First-principles data

At the r2SCAN level, orthorhombic Ca₂MnCuZn₂Si₂ (Pmmn) shows a largest atom-resolved magnetic moment of 3.57 Bohr magnetons, a magnetisation μ0M of 0.00 T, an abs((N_↑ − N_↓)/(N_↑ + N_↓)) at EF of 0.00 % and an energy of the lowest non-ferromagnetic order relative to the ferromagnetic state of -209 meV per magnetic atom.

At the r2SCAN+rVV10 level, triclinic Bi₂₆MnThAsSe₁₈S₂ (P1) (remark: the magnetic order is undecided) shows a largest atom-resolved magnetic moment of 4.42 Bohr magnetons, a magnetisation μ0M of 0.04 T, an abs((N_↑ − N_↓)/(N_↑ + N_↓)) at EF of 4 % and an energy of the lowest non-ferromagnetic order relative to the ferromagnetic state of 0.0 meV per magnetic atom.

At the r2SCAN level, orthorhombic Ac₃CoO₆ (Cmc2₁) (remark: the magnetic order is undecided) shows a largest atom-resolved magnetic moment of 2.71 Bohr magnetons, a magnetisation μ0M of 0.27 T and an energy of the lowest non-ferromagnetic order relative to the ferromagnetic state of 0.0 meV per magnetic atom.

At the r2SCAN level, monoclinic Ti₅NiN (C2/m) (remark: the magnetic order is undecided) shows a largest atom-resolved magnetic moment of 0.14 Bohr magnetons, a magnetisation μ0M of 0.10 T, an abs((N_↑ − N_↓)/(N_↑ + N_↓)) at EF of 11 % and an energy of the lowest non-ferromagnetic order relative to the ferromagnetic state of 3 meV per magnetic atom.

According to r2SCAN, triclinic MnCd₂In₄Pb₂ (P1̄) has a largest atom-resolved magnetic moment of 4.16 Bohr magnetons, a magnetisation μ0M of 0.00 T, an abs((N_↑ − N_↓)/(N_↑ + N_↓)) at EF of 0.00 % and an energy of the lowest non-ferromagnetic order relative to the ferromagnetic state of -13 meV per magnetic atom.

At the r2SCAN level, tetragonal LiFeP (P4/nmm) shows a largest atom-resolved magnetic moment of 2.39 Bohr magnetons, a magnetisation μ0M of 0.00 T, an abs((N_↑ − N_↓)/(N_↑ + N_↓)) at EF of 0.00 % and an energy of the lowest non-ferromagnetic order relative to the ferromagnetic state of -165 meV per magnetic atom.

At the r2SCAN level, monoclinic Sr₂FeRuO₆ (C2/m) shows a largest atom-resolved magnetic moment of 3.78 Bohr magnetons, a magnetisation μ0M of 0.00 T and an energy of the lowest non-ferromagnetic order relative to the ferromagnetic state of -90 meV per magnetic atom.

According to r2SCAN, orthorhombic ZnRh₂O₅ (Pmn2₁) has a largest atom-resolved magnetic moment of 0.41 Bohr magnetons, a magnetisation μ0M of 0.00 T, an abs((N_↑ − N_↓)/(N_↑ + N_↓)) at EF of 0.00 % and an energy of the lowest non-ferromagnetic order relative to the ferromagnetic state of -4 meV per magnetic atom.

At the r2SCAN level, orthorhombic TiV₃Pd₈ (Pmmm) shows a largest atom-resolved magnetic moment of 1.63 Bohr magnetons, a magnetisation μ0M of 0.00 T, an abs((N_↑ − N_↓)/(N_↑ + N_↓)) at EF of 0.00 % and an energy of the lowest non-ferromagnetic order relative to the ferromagnetic state of -92 meV per magnetic atom.

At the r2SCAN+U+rVV10 level, orthorhombic BiCo₂GaO₅ (Pbca) shows a largest atom-resolved magnetic moment of 2.46 Bohr magnetons, a magnetisation μ0M of 0.00 T and an energy of the lowest non-ferromagnetic order relative to the ferromagnetic state of -46 meV per magnetic atom.

According to r2SCAN+U, monoclinic KCa₆V₄O₁₇ (C2/m) (remark: the magnetic order is undecided) has a largest atom-resolved magnetic moment of 0.94 Bohr magnetons, a magnetisation μ0M of 0.03 T and an energy of the lowest non-ferromagnetic order relative to the ferromagnetic state of 0.0 meV per magnetic atom.

According to r2SCAN, LaTaTcO6 (P1) has a largest atom-resolved magnetic moment of 1.55 Bohr magnetons, a magnetisation μ0M of 0.00 T and an energy of the lowest non-ferromagnetic order relative to the ferromagnetic state of -97 meV per magnetic atom.

At the r2SCAN level, monoclinic Ga₁₅MoN₁₆ (Cm) (remark: the magnetic order is undecided) shows a largest atom-resolved magnetic moment of 0.59 Bohr magnetons and a magnetisation μ0M of 0.00 T.

According to r2SCAN, tetragonal FeAl₂N₃ (I4̄m2) has a largest atom-resolved magnetic moment of 3.35 Bohr magnetons, a magnetisation μ0M of 0.00 T and an energy of the lowest non-ferromagnetic order relative to the ferromagnetic state of -606 meV per magnetic atom.

At the r2SCAN level, orthorhombic Pr₄CoSn₈ (Pmm2) (remark: 4f moments left out) shows a largest atom-resolved magnetic moment of 1.17 Bohr magnetons, a magnetisation μ0M of 0.00 T, an abs((N_↑ − N_↓)/(N_↑ + N_↓)) at EF of 0.00 % and an energy of the lowest non-ferromagnetic order relative to the ferromagnetic state of -21 meV per magnetic atom.

According to r2SCAN, tetragonal Co₅Al₄Ge (P4/mmm) (remark: the magnetic order is undecided) has a largest atom-resolved magnetic moment of 0.82 Bohr magnetons, a magnetisation μ0M of 0.00 T and an abs((N_↑ − N_↓)/(N_↑ + N_↓)) at EF of 0.00 %.